{"compound": "F9FeNi2Rb3", "space_group": "P63/mmc", "method": "PBE+U", "unit cell volume [Å³]": 453.9, "number of atoms in the cell": 30}
{"compound": "Cs2Cu2SSe", "space_group": "Amm2", "method": "r2SCAN+D3(BJ)-ATM", "unit-cell volume [Å³]": 413.4, "number of formula units Z": 2}
{"compound": "Na3S4Ta", "space_group": "P-421c", "method": "r2SCAN+rVV10", "volume of the unit cell [Å³]": 360.6, "number of atoms in the cell": 16}
{"compound": "CdHg2Sr", "space_group": "Fm-3m", "method": "DFT-r2SCAN", "cell volume V (Z = 4) [Å³]": 420.5}
{"compound": "CaGaSrZn", "space_group": "F-43m", "method": "DFT-PBEsol", "volume of the conventional unit cell (16 atoms) [Å³]": 412.9, "volume per atom [Å³]": 25.80}
{"compound": "B2GeSe5", "space_group": "P42/mcm", "method": "r2SCAN+rVV10", "cell volume V (32 atoms) [Å³]": 777.9}
{"compound": "BiGaO3", "space_group": "Pnma", "method": "DFT-PBEsol", "unit-cell volume (Z = 4) [Å³]": 233.2}
{"compound": "Al7GaN8", "space_group": "Cmmm", "method": "DFT-r2SCAN", "volume of the conventional unit cell [Å³]": 267.7, "number of formula units Z": 2}
{"compound": "FeNb18O36Ti5", "space_group": "P3", "method": "r2SCAN+U", "unit cell volume [Å³]": 786.6, "number of formula units Z": 1}
{"compound": "La3N2Sn", "space_group": "P63/mmc", "method": "DFT-r2SCAN", "volume of the unit cell (Z = 2) [Å³]": 277.4}
{"compound": "CdHgS4Zn2", "space_group": "Cm", "method": "DFT (LDA)", "unit cell volume [Å³]": 343.4, "number of formula units Z": 2}
{"compound": "L12-ordered AgAu3", "method": "DFT-PBEsol", "volume of the unit cell (4 atoms) [Å³]": 67.42}
{"compound": "AlCr2Er2", "space_group": "C2/c", "method": "DFT-PBE", "volume of the conventional unit cell (20 atoms) [Å³]": 421.6}
{"compound": "LuO7Si2Tl", "space_group": "C2", "method": "DFT-r2SCAN", "conventional cell volume (Z = 2) [Å³]": 279.8}
{"compound": "N6Nb4RuV", "space_group": "P3m1", "method": "MACE-MPA-0 (machine-learned potential)", "cell volume [Å³]": 128.5, "number of atoms in the cell": 12, "volume per atom [Å³]": 10.71}
{"compound": "Co9NbTa2", "space_group": "R-3m", "method": "DFT-r2SCAN", "unit cell volume (hexagonal axes, 36 atoms) [Å³]": 427.0}